crystal & symmetry & case & method & cleavage energy E$_{cl}$ [J m⁻²] \\
\hline
delta-GaSe & P63mc & sheet, 3 layers & PBE+D3(BJ) & 0.3 \\
Mo$_2$SSe$_3$ & P2$_1$/m & 2D form, 1 monolayer & SevenNet-l3i5+D3(BJ) (machine-learned potential) & 0.5 \\